PtNiCoSc3 (I4/mmm)
functional: PBEsol+DMFT
coefficient of the T-linear term in the electronic heat capacity: 15.048 mJ/(mol K²)

NdTm3S6 (P21/m)
functional: r2SCAN
C_v(50 K): 65 J/(mol K)
C_v(100 K): 143 J/(mol K)
C_v(200 K): 211 J/(mol K)
C_v(298 K): 231 J/(mol K)
C_v(600 K): 244 J/(mol K)
C_v(1000 K): 248 J/(mol K)

Mn4ZnS8 (R-3m)
functional: r2SCAN
E above hull: 68 meV atom⁻¹
cohesive energy (E_coh): 3.72 eV/atom
D(E_F): 0.14 per eV per atom
bare Sommerfeld coefficient: 4.2 mJ/(mol K²)
mass density: 3.67 g cm⁻³

ThPb5K3F17 (Pm), element: F
functional: r2SCAN, harmonic, at constant volume
harmonic heat capacity C_V at 298 K (r2SCAN): 601 J/(mol K)

AuIr2Ba6 (P-31m)
functional: r2SCAN
E above hull: 29 meV atom⁻¹
cohesive energy (E_coh): 3.66 eV/atom
D(E_F): 0.56 per eV per atom
bare Sommerfeld coefficient: 11.97 mJ/(mol K²)
mass density: 5.93 g cm⁻³
formation energy with SOC: -0.298 eV/atom

PtRu (P-6m2)
functional: PBEsol+DMFT
coefficient of the T-linear term in the electronic heat capacity: 7.962 mJ/(mol K²)

Co2ZrP2 (I4/mmm)
functional: PBEsol+DMFT
coefficient of the T-linear term in the electronic heat capacity: 18.380 mJ/(mol K²)

GaPt2LaSi (P4/nmm)
functional: r2SCAN
E above hull: 0.0 meV atom⁻¹
cohesive energy (E_coh): 5.71 eV/atom
D(E_F): 0.52 per eV per atom
bare Sommerfeld coefficient: 6.20 mJ/(mol K²)
mass density: 11.05 g cm⁻³
formation energy with SOC: -1.140 eV/atom

InYBa2O5 (Cmc2_1)
functional: r2SCAN
C_v(50 K): 45.9 J/(mol K)
C_v(100 K): 101.7 J/(mol K)
C_v(200 K): 166.5 J/(mol K)
C_v(298 K): 193.5 J/(mol K)
C_v(600 K): 216.0 J/(mol K)
C_v(1000 K): 221.4 J/(mol K)

AlAuPd2 (P4/mmm)
functional: r2SCAN
E above hull: 0.0 meV atom⁻¹
cohesive energy (E_coh): 4.44 eV/atom
D(E_F): 0.30 per eV per atom
bare Sommerfeld coefficient: 2.88 mJ/(mol K²)
mass density: 11.99 g cm⁻³
formation energy with SOC: -0.631 eV/atom

Cu6Ca2As5 (I4/mmm)
functional: r2SCAN
E above hull: 23 meV atom⁻¹
cohesive energy (E_coh): 3.65 eV/atom
D(E_F): 0.22 per eV per atom
bare Sommerfeld coefficient: 6.8 mJ/(mol K²)
mass density: 6.25 g cm⁻³

Ni4Hf3Sb2As2 (I-42m)
functional: r2SCAN
vib. entropy (50 K): 30 J/(mol K)
vib. entropy (100 K): 112 J/(mol K)
vib. entropy (200 K): 258 J/(mol K)
vib. entropy (298 K): 359 J/(mol K)
vib. entropy (600 K): 544 J/(mol K)
vib. entropy (1000 K): 683 J/(mol K)

SrSbO2F (P2_1/m)
functional: r2SCAN
C_v(50 K): 26.5 J/(mol K)
C_v(100 K): 58.0 J/(mol K)
C_v(200 K): 91.0 J/(mol K)
C_v(298 K): 105.5 J/(mol K)
C_v(600 K): 119.0 J/(mol K)
C_v(1000 K): 122.5 J/(mol K)

AlMo3Nb3Ta (R3)
functional: PBEsol+DMFT
coefficient of the T-linear term in the electronic heat capacity: 13.280 mJ/(mol K²)

hexagonal Al3Pu (P6_3/mmc)
functional: r2SCAN
E above hull: 7 meV atom⁻¹
cohesive energy (E_coh): 3.88 eV/atom
D(E_F): 0.80 per eV per atom
bare Sommerfeld coefficient: 7.48 mJ/(mol K²)
mass density: 7.01 g cm⁻³
formation energy with SOC: -0.390 eV/atom
measured: density 6.894 g/cm³ (hexagonal, form stable below 1188 K, X-ray density), formation enthalpy -35.4 kcal/mol (298 K)

Zn2Au4Ce (I4/mmm)
functional: r2SCAN
E above hull: 0.0 meV atom⁻¹
cohesive energy (E_coh): 3.48 eV/atom
D(E_F): 0.50 per eV per atom
bare Sommerfeld coefficient: 8.26 mJ/(mol K²)
mass density: 13.4 g cm⁻³

MnCo3 (P-6m2)
functional: PBEsol+DMFT
coefficient of the T-linear term in the electronic heat capacity: 30.416 mJ/(mol K²)

Co5Nd2B2 (Cmcm)
functional: r2SCAN
E above hull: 93 meV atom⁻¹
D(E_F): 0.54 per eV per atom
bare Sommerfeld coefficient: 11.43 mJ/(mol K²)
mass density: 8.64 g cm⁻³
net moment of the non-4f electrons: 1.58 μB per formula unit

Li2SiO3 (C2/m)
functional: r2SCAN, harmonic, at constant volume
harmonic heat capacity C_V at 298 K (r2SCAN): 95.4 J/(mol K)
measured: Li2SiO3 (Cmc21): heat capacity 99.1 J/(mol K) (298 K)

ScCuZn3 (P21/m)
functional: r2SCAN
E above hull: 74 meV atom⁻¹
cohesive energy (E_coh): 2.71 eV/atom
D(E_F): 0.41 per eV per atom
bare Sommerfeld coefficient: 4.80 mJ/(mol K²)
mass density: 6.55 g cm⁻³

TiGeSe4 (I41/a)
functional: PBEsol+DMFT
coefficient of the T-linear term in the electronic heat capacity: 3.426 mJ/(mol K²)

Ca3Ge3Mo2O12 (Ia-3d)
functional: r2SCAN+U
C_v(50 K): 40 J/(mol K)
C_v(100 K): 144 J/(mol K)
C_v(200 K): 294 J/(mol K)
C_v(298 K): 374 J/(mol K)
C_v(600 K): 458 J/(mol K)
C_v(1000 K): 484 J/(mol K)

HfTi2Ni3PdAs4 (Pm)
functional: r2SCAN
E above hull: 12 meV atom⁻¹
cohesive energy (E_coh): 4.89 eV/atom
D(E_F): 0.16 per eV per atom
bare Sommerfeld coefficient: 4.1 mJ/(mol K²)
mass density: 8.32 g cm⁻³
formation energy with SOC: -0.773 eV/atom

ZrTlF5 (P2_1/c)
functional: r2SCAN
C_v(50 K): 44.8 J/(mol K)
C_v(100 K): 83.3 J/(mol K)
C_v(200 K): 130.2 J/(mol K)
C_v(298 K): 150.5 J/(mol K)
C_v(600 K): 168.0 J/(mol K)
C_v(1000 K): 172.2 J/(mol K)